At the PBEsol level, hafnium niobium nitride (Hf5NbN6) (C2/m) shows an energy of formation of -1.77 eV per atom. At the WC level, SrAuSi (P-6m2) shows an energy of formation of -0.67 eV per atom. According to r2SCAN, the Zr-Ti-Al compound Zr2Ti3Al (R-3m) has an energy of formation of -0.09 eV per atom. According to LDA, the Ca-Mg-Cu compound CaMgCu2 (P4/mmm) (remark: doubtful: it includes the strain energy of another functional's geometry) has an energy of formation of 0.05 eV per atom. When Ca2SiO4 (phase not stated) is measured, the formation enthalpy is -538 kcal/mol (298 K). At the MACE-MPA-0 (machine-learned potential) level, Ca2SiO4 (P21/m) shows an energy of formation of -3.19 eV per atom. According to r²SCAN+rVV10, La6Al3Se14 (P3) has an energy of formation of -1.86 eV per atom. According to r2SCAN, the Eu-Hg-Sn compound EuHgSn (P6_3mc) has an energy of formation of -0.65 eV per atom. According to r2SCAN, cesium tin germanide (Cs2SnGe) (I-4c2) has an energy of formation of -0.35 eV per atom. According to r²SCAN+rVV10, Cs2GeSe3 (P2_1/c) has an energy of formation of -1.04 eV per atom. At the r2SCAN level, Cd2SSe (P-4m2) shows an energy of formation of -0.77 eV per atom. According to r2SCAN, PtIn3Ga3Ge2 (P-62m) has an energy of formation of -0.09 eV per atom. According to r²SCAN+rVV10, Pr(NH2SO3)3·2H2O (P-1) has an energy of formation of -1.26 eV per atom. In experiments on Ni3Sn (P63/mmc), the formation enthalpy is -99.6 kJ/mol (LT, 298 K, nominal composition Ni0.74Sn0.26, tin solution calorimetry). At the LDA level, D019 Ni3Sn shows an energy of formation of -0.15 eV per atom. According to r2SCAN, Sc8As3SeS4 (R-3m) has an energy of formation of -1.90 eV per atom. At the AM05 level, Sc3Te2Se (P-3m1) shows an energy of formation of -1.29 eV per atom. In experiments on Bi2TeSe2 (R-3m), the formation enthalpy is -128 kJ/mol, or -0.265 eV/atom. At the HSE06+D3 level, skippenite (Bi2TeSe2) (R-3m) shows an energy of formation of -0.34 eV per atom.